Simulation summary

- Y3Cu2Au (space group P4/mmm): r²SCAN shear modulus of elasticity 36.0 GPa, elastic modulus (E) 94.0 GPa, ν 0.31, calculated density 7.58 g/cm³, B 80.7 GPa, universal anisotropy index A^U 0.01
- SbAsOSeS (space group P21/c): r²SCAN+D4 shear modulus of elasticity 13 GPa, elastic modulus (E) 33 GPa
- LaCo4P12 (space group Im-3): r²SCAN shear modulus of elasticity 108 GPa, elastic modulus (E) 262 GPa, ν 0.22, calculated density 5.22 g/cm³, B 153 GPa, universal anisotropy index A^U 0.02
- Ba3Ga2TiO8 (space group P-3m1): r²SCAN shear modulus of elasticity 57.3 GPa, elastic modulus (E) 147 GPa, ν 0.28, calculated density 5.82 g/cm³, B 113 GPa, universal anisotropy index A^U 0.75